Simulation summary

Q: What does r2SCAN+rVV10 give for Na2Ga2GeSe6 in Fdd2?
A: The bulk modulus B<sub>0</sub> is 27 GPa.

Task: estimate the r2SCAN result for Ba8MgIn2 in C2/m.
Answer: bulk modulus B<sub>0</sub> 12 GPa

Task: estimate the PBEsol result for orthorhombic TiSSe in Pnma.
Answer: bulk modulus B<sub>0</sub> 32 GPa

Task: estimate the PBEsol result for NiSnSb in Pmn21.
Answer: bulk modulus B<sub>0</sub> 91 GPa

Task: estimate the HSE03 result for tetragonal NbV<sub>2</sub>Al in I4/mmm.
Answer: bulk modulus B<sub>0</sub> 164 GPa

Task: estimate the PET-MAD-S 1.6 (machine-learned potential) result for RhSn2 in Fddd.
Answer: bulk modulus B<sub>0</sub> 89 GPa

Task: estimate the r2SCAN result for NiAs-type MnSe in P6<sub>3</sub>/mmc.
Answer: bulk modulus B<sub>0</sub> 70 GPa

Q: What does r2SCAN give for cubic TiFeRuGe in F-43m?
A: The bulk modulus B<sub>0</sub> is 237 GPa.

Q: What does r2SCAN give for KSrMg4 in F-43m?
A: The bulk modulus B<sub>0</sub> is 23 GPa.

Q: What does r2SCAN give for tetragonal HfZrPd<sub>2</sub>Cu<sub>2</sub>Al<sub>2</sub> in P-4m2?
A: The bulk modulus B<sub>0</sub> is 155 GPa.

Q: What does r2SCAN give for monoclinic Bi<sub>4</sub>Ti<sub>3</sub>O<sub>12</sub> in C2/m?
A: The bulk modulus B<sub>0</sub> is 91 GPa.

Task: estimate the r2SCAN result for monoclinic Cu<sub>8</sub>Al<sub>2</sub>Si in C2/m.
Answer: bulk modulus B<sub>0</sub> 153 GPa

Task: estimate the PBEsol result for rhombohedral Ca<sub>2</sub>Rh<sub>3</sub>Ni in R-3m.
Answer: bulk modulus B<sub>0</sub> 133 GPa

Task: estimate the r2SCAN+U result for orthorhombic AgNiF<sub>3</sub> in Pnma.
Answer: bulk modulus B<sub>0</sub> 103 GPa

Task: estimate the r2SCAN+rVV10 result for monoclinic BaAg<sub>2</sub>SnSe<sub>2</sub>S<sub>2</sub> in C2.
Answer: bulk modulus B<sub>0</sub> 38 GPa

Task: estimate the r2SCAN result for monoclinic Ca<sub>2</sub>RhGe<sub>2</sub> in C2/m.
Answer: bulk modulus B<sub>0</sub> 68 GPa

Q: What does r2SCAN give for tetragonal AcNb<sub>4</sub>O<sub>6</sub> in P4/mmm?
A: The bulk modulus B<sub>0</sub> is 218 GPa.

Q: What does r2SCAN give for YSc2RhAl3Si2 in Amm2?
A: The bulk modulus B<sub>0</sub> is 113 GPa.

Task: estimate the r2SCAN result for monoclinic KBa<sub>2</sub>ReO<sub>6</sub> in P2<sub>1</sub>/c.
Answer: bulk modulus B<sub>0</sub> 75 GPa

Q: What does r2SCAN give for hexagonal TiMnGa in P6<sub>3</sub>/mmc?
A: The bulk modulus B<sub>0</sub> is 106 GPa.

Q: What does r2SCAN give for monoclinic Ba<sub>2</sub>Ir<sub>2</sub>Ga<sub>2</sub>B in C2/m?
A: The bulk modulus B<sub>0</sub> is 45 GPa.

Task: estimate the BEEF-vdW result for Cr3Si-type Ta<sub>3</sub>Pt.
Answer: bulk modulus B<sub>0</sub> 222 GPa

Task: estimate the r2SCAN result for hexagonal SrCu<sub>3</sub>Au<sub>2</sub> in P6/mmm.
Answer: bulk modulus B<sub>0</sub> 99 GPa

Task: estimate the SG4 result for orthorhombic HfNbFe in Imma.
Answer: bulk modulus B<sub>0</sub> 183 GPa